Computed values

Nb5N6 in P63/mcm, neutral niobium vacancy, 4d position, fractional coordinates 1/3, 2/3, 0, niobium-rich environment
functional: r²SCAN
formation energy: 1.42 eV